Simulation summary

| compound | space group | theory | remark | energy above hull [meV/atom] |
|---|---|---|---|---|
| PuSnOSe2 | P4/nmm | r2SCAN+rVV10 | One compound that might be among its lowest competing phases, Pu3O3Se2 (structure by analogy, space group Pnma, with 32 atoms in its primitive cell), went uncalculated, so the energy above the hull may be too low | 0.0 |